Q: What does WC give for Pb4SSe2Te (Imma) (Imma order with 62% unlike pairs) (remark: doubtful: it includes the strain energy of another functional's geometry)?
A: The energy difference ΔE with respect to the P2/m ordered configuration is 15.43 meV atom⁻¹.